| Formula | Symmetry | Theory | Result |
|---|---|---|---|
| GaAl4N2Sb3 | R3m | r2SCAN | volume of the unit cell (hexagonal axes) 639.5 Å³; number of formula units Z 3 |
| CdTe | Cmc2₁ | PBEsol | cell volume (8 atoms) 273.9 Å³; volume per atom 34.24 Å³ |
| Ta₂Co₂AlSb | I-42d | SevenNet-0 (machine-learned potential) | volume of the unit cell 403.4 Å³; number of formula units Z 4 |
| wurtzite GaP | P6₃mc | r2SCAN+rVV10 | cell volume V (Z = 2) 80.36 Å³ |
| HfRu₅Si₄ | P4/mmm | PBEsol | conventional cell volume (Z = 1) 131.3 Å³ |
| Ti4CoS8 | C2/m | PBEsol | volume of the conventional unit cell (Z = 2) 419.9 Å³ |
| Fe4Rh2Ir3 | C2/m | r2SCAN | unit cell volume (Z = 2) 239.4 Å³ |
| Pt₂GaSb | Pmn2₁ | SevenNet-0 (machine-learned potential) | volume of the conventional unit cell (8 atoms) 147.2 Å³ |
| Ti6Si2P | P-62m | PET-OMat-S (machine-learned potential) | conventional cell volume (Z = 1) 138.5 Å³ |
| orthorhombic LiInSe₂ | - | r2SCAN+rVV10 | cell volume V 416.0 Å³; number of formula units Z 4 |
| Mn₂ReFeB₄ | Pm | r2SCAN | unit cell volume 71.16 Å³; number of formula units Z 1 |
| Cu2GeSe2S | Imm2 | r2SCAN | unit cell volume (12 atoms) 245.4 Å³ |
| ZrHfSn | P4/nmm | r2SCAN | conventional cell volume 136.2 Å³; number of atoms in the cell 6 |
| BaAu₄ZnIn | I-4m2 | HISS | volume of the conventional unit cell (Z = 2) 297.5 Å³ |
| C2H7N3O2 | P-1 | r2SCAN+D3(BJ) | unit cell volume 214.1 Å³; number of formula units Z 2; volume per atom 7.646 Å³ |
| Na₂MgSeS | I2₁2₁2₁ | MACE-MPA-0 (machine-learned potential) | unit cell volume (Z = 4) 545.0 Å³ |
| La₃Zn₃Al | C2/m | r2SCAN | unit-cell volume 712.0 Å³; number of atoms in the cell 28 |
| Cd₆ZnS₂Se₅ | R3m | r2SCAN | unit cell volume (hexagonal axes, 42 atoms) 1134 Å³ |
| Pd₃AgZn | C2/m | PBEsol | volume of the unit cell (Z = 4) 292.7 Å³ |
| HfZrAl2 | Amm2 | PBEsol | unit cell volume 150.8 Å³; number of formula units Z 2 |
| rock-salt SnTe | Fm-3m | PBEsol | unit cell volume (8 atoms) 247.4 Å³ |
| V₂MoGe₂ | P4/mbm | HSE06 | unit cell volume (10 atoms) 141.4 Å³ |
| CaAg2Ge2 | I4/mmm | r2SCAN | cell volume V (Z = 2) 203.5 Å³; volume per atom 20.35 Å³ |
| MgBe₃S₄ | I-42m | r2SCAN | conventional cell volume (Z = 2) 260.6 Å³ |